First-principles data

crystal  experiment  theory  result
rhombohedral Ga2O3(0001) grown on tetragonal HfO2(001)  the interface of Ga2O3 with HfO2: conduction band offset = 1.3 eV (HfO2's edge is the higher, ALD film on (-201) Ga2O3, Fowler-Nordheim tunnelling); the interface of HfO2 with Ga2O3: valence band offset = 0.5 eV (HfO2's edge is the higher, single crystal, HfO2 by ALD, XPS Kraut method)  r²SCAN+rVV10 with HSE06 band edges  valence-band edge of Ga2O3 above that of HfO2 0.96 eV; conduction-band edge of Ga2O3 above that of HfO2 -0.71 eV
cubic SrF2(111) grown on 4H-CdBr2(0001) [4H polytype]  -  r²SCAN+rVV10 with HSE06 band edges  valence-band edge of SrF2 above that of CdBr2 -1.43 eV; conduction-band edge of SrF2 above that of CdBr2 3.75 eV